| Formula | Symmetry | Case | Method | Result |
|---|---|---|---|---|
| Ag2In2GeO6 | C2/m | calculated at 300 K | r2SCAN | lattice thermal conductivity within one 100 nm grain (a) 5.9 W/(m K); lattice thermal conductivity within one 100 nm grain (b) 5.2 W/(m K); lattice thermal conductivity within one 100 nm grain (c) 5.7 W/(m K) |
| CaAu4Al8Si | P4mm | - | r2SCAN | interband ε2 (3 eV) 19; interband ε2 (5 eV) 6.8 |
| Ba2MgSeO6 | Fm-3m | - | MACE-MPA-0+D3(BJ) (machine-learned potential) | energy of formation -2.29 eV per atom |
| LaRh2Zn2 | I4/mmm | - | r2SCAN | field gradient Vzz (Zn) 2.64 ×10²¹ V/m²; field gradient's asymmetry (Zn) 0.00; quadrupole coupling size (Zn) 7.80 MHz; highest NQR line (Zn) 2.34 MHz |